Simulation summary

DFT (r2SCAN) run on (510)-oriented Bi2Sb2SiO8 surface (Pcca) (remark: may be polar) finished: surface energy = 0.58 J/m2
DFT (r2SCAN) run on Zr2Se3 (C2/m), (010) surface finished: surface energy = 0.55 J/m2
DFT (r2SCAN) run on ZrFe3Ge2 (P63/mmc), (10-13) surface finished: surface energy = 1.74 J/m2
DFT (r2SCAN) run on (210)-oriented Fe5Mn surface (P4/mmm) finished: surface energy = 2.35 J/m2
DFT (r2SCAN) run on (001)-oriented GaLuCs2O4 surface (P1) (remark: may be polar) finished: surface energy = 0.69 J/m2
DFT (r2SCAN) run on (041)-oriented PtPd2Zr surface (Cmcm) finished: surface energy = 1.95 J/m2
optB86b-vdW run on (100)-oriented BPSe4 surface (I-4), 5.6 Å thick (remark: doubtful: it includes the strain energy of another functional's geometry) finished: surface energy = 0.37 J/m2
DFT (r2SCAN) run on (111)-oriented BeCu surface (P213) finished: surface energy = 1.94 J/m2
DFT (r2SCAN) run on (10-11)-oriented GaNi3Ta2 surface (P63/mmc) finished: surface energy = 2.59 J/m2
DFT (r2SCAN) run on HP2-SiS2 (P21/c), (100) surface, ending in half a plane of Si over 0.5 S (out of 2 S), 1.5 S (out of 2 S), half a plane of Si and S finished: surface energy = 0.46 J/m2
DFT (r2SCAN) run on (011)-oriented Rh4MnMg3 surface (Pmmm) finished: surface energy = 1.94 J/m2
DFT (r2SCAN) run on (102)-oriented Cu4CaP3 surface (P4/mmm), Cu termination above P finished: surface energy = 0.67 J/m2
r2SCAN+D3(BJ)-ATM run on (10-10)-oriented InZrSc surface (P63/mmc), 13.0 Å thick finished: surface energy = 1.63 J/m2
DFT (r2SCAN) run on (11-22)-oriented CuMg2Sr2BaLiP4 surface (P3) (remark: may be polar) finished: surface energy = 0.73 J/m2
DFT (r2SCAN) run on (100)-oriented Ni2Fe6N surface (P4/mmm) finished: surface energy = 2.02 J/m2
PET-OMat-S (machine-learned potential) run on (10-10)-oriented AgZr2Sc6 surface (P-62m), 14.6 Å thick finished: surface energy = 1.32 J/m2
r2SCAN+rVV10 run on (102)-oriented CoFeTa2GeSb surface (I212121), NSP calculation finished: surface energy = 2.72 J/m2
DFT (r2SCAN) run on (001)-oriented orthorhombic CoMnSi surface, Mn termination above Si finished: surface energy = 2.34 J/m2
DFT (r2SCAN) run on V3PN (Cmcm), (100) surface, ending in V3PN over V3PN finished: surface energy = 2.41 J/m2
r2SCAN+D4 run on C2H6B2F2 (P-1), (001) surface finished: surface energy = 0.09 J/m2
DFT (r2SCAN) run on (310)-oriented cadmium orthosilicate surface (Pnma) finished: surface energy = 0.77 J/m2
DFT (r2SCAN) run on (10-11)-oriented BaNaAs surface (P-62m) finished: surface energy = 0.57 J/m2
DFT (r2SCAN) run on (10-1)-oriented Nb2ThC2 surface (C2/c) finished: surface energy = 1.48 J/m2
r2SCAN+U+rVV10 run on CaCu3Fe2Sb2O12 (Pn-3), (210) surface (remark: may be polar) finished: surface energy = 1.74 J/m2
DFT (r2SCAN) run on (10-10)-oriented UBi6O12 surface (R-3) finished: surface energy = 0.29 J/m2
DFT (r2SCAN) run on (101)-oriented Sc2CaBaO5 surface (P4/mmm) finished: surface energy = 0.99 J/m2
r2SCAN+rVV10 run on Ta2VS6 (Cm), (13-2) surface finished: surface energy = 0.81 J/m2
DFT (r2SCAN) run on (10-10)-oriented Ga2InNi3 surface (P6/mmm), NSP calculation finished: surface energy = 1.52 J/m2
DFT (r2SCAN) run on (02-21)-oriented LiSiB6 surface (R-3m) finished: surface energy = 2.19 J/m2
r2SCAN+rVV10 run on Ga2Se3 (Cmc21), (110) surface finished: surface energy = 0.45 J/m2
DFT (r2SCAN) run on (001)-oriented Ni2DyP2 surface (I4/mmm), a half-occupied layer of Dy termination above P finished: surface energy = 1.49 J/m2
DFT (r2SCAN) run on (11-2)-oriented Cr8NiCd3S16 surface (Cc) (remark: may be polar) finished: surface energy = 0.92 J/m2